ThTe (Pm-3m), (211) surface
functional: r2SCAN+rVV10
surface energy σ: 1.2 J m-2

Cs2PbSn2Te4 (C2/m), (010) surface, 6.6 Å film
functional: r²SCAN
surface energy σ: 0.3 J m-2

Si1 Y3 (001) surface (Pnma), top layer Si, then Y
functional: r²SCAN
surface energy σ: 1.2 J m-2

Au2 Sc2 Sn1 (110) surface (P4/mbm)
functional: r²SCAN
surface energy σ: 1.2 J m-2

thallium metaniobate (211) surface (Fd-3m)
functional: r²SCAN
remark: perhaps lowered by a distortion
surface energy σ: 0.9 J m-2

InRe4C14O14I3 (C2/c), (100) surface
functional: r2SCAN+rVV10
surface energy σ: 0.1 J m-2

AlSiO3 (P-31m), (10-10) surface
functional: r2SCAN+rVV10
surface energy σ: 1.7 J m-2

Ga2 Pt1 Sc1 (010) surface (Cmcm)
functional: r²SCAN
surface energy σ: 1.4 J m-2

W3MoRe2C6 (P-6), (21-30) surface
functional: r²SCAN
surface energy σ: 3.8 J m-2

Bi1 S6 Y3 (001) surface (P2₁/m)
functional: r²SCAN
surface energy σ: 0.5 J m-2

KAgHfTe3 (P21/m), (10-1) surface
functional: r²SCAN
surface energy σ: 0.2 J m-2

NaBr (F-43m), (210) surface
functional: r2SCAN+rVV10
surface energy σ: 0.3 J m-2
experiment: NaBr (Fm-3m): surface energy = 0.178 J/m² ((001) face, extrapolated to 0 K, cleavage or contact angle)

LiNb13O33 (C2/m), (100) surface, ending in half a plane of O over Nb, O, half a plane of O, NbO, O, half a plane of O and NbO2
functional: r²SCAN
surface energy σ: 1.0 J m-2

SrPdSb2 (Cmcm), (001) surface, ending in SrPdSb2 over SrPdSb2
functional: r2SCAN+rVV10
surface energy σ: 0.7 J m-2

Cu1 Hf4 Ir3 (012) surface (Pm)
functional: r²SCAN
surface energy σ: 1.9 J m-2

Hf3 S6 Sc1 (10-1) surface (C2/m)
functional: r2SCAN+rVV10
surface energy σ: 0.8 J m-2

Bi1 Te1 Th1 (110) surface (P4/nmm)
functional: r2SCAN+rVV10
surface energy σ: 0.8 J m-2

RbFeF4 (P4/mmm), (001) surface
functional: r2SCAN+U
remark: may be polar
surface energy σ: 1.4 J m-2

Ag3SiTe4 (Pmn21), (010) surface, 7.6 Å film
functional: LDA
remark: doubtful: it includes the strain energy of another functional's geometry
surface energy σ: 0.3 J m-2

Ge5 Te6 (10-1) surface (C2)
functional: r²SCAN
surface energy σ: 0.2 J m-2

Al3 Cu2 (10-10) surface (P-3m1)
functional: r²SCAN
surface energy σ: 1.2 J m-2

Ag2 Ga3 La1 (20-21) surface (P6/mmm)
functional: r²SCAN
surface energy σ: 0.9 J m-2

Ca4 Hf4 O11 (100) surface (Pm)
functional: r²SCAN
surface energy σ: 1.4 J m-2

TiVO3 (R-3), (0001) surface
functional: r²SCAN
surface energy σ: 1.6 J m-2

Ca18HfSn11O42 (P1), (010) surface
functional: r²SCAN
surface energy σ: 1.3 J m-2

Ir1 Pt3 Sb8 (0001) surface (R-3), 11.2 Å thick film
functional: MACE-MPA-0 (machine-learned potential)
surface energy σ: 0.9 J m-2

B20 RuGe (100) surface, top layer Ru, then Ge
functional: r²SCAN
surface energy σ: 1.8 J m-2

Co4Si3O12 (I-42d), (102) surface, no spin
functional: r²SCAN
surface energy σ: 1.8 J m-2

Cr1 Nb4 Si3 (411) surface (I4/mcm), NM calculation
functional: PBEsol
surface energy σ: 2.6 J m-2

Hf2ZrAs (Cmcm), (131) surface
functional: r²SCAN
surface energy σ: 1.9 J m-2

C1 Hf23 N16 O23 U1 (010) surface (Pm)
functional: r²SCAN
surface energy σ: 1.3 J m-2

As1 Ge2 P3 Zn2 (40-1) surface (C2)
functional: r²SCAN
surface energy σ: 0.9 J m-2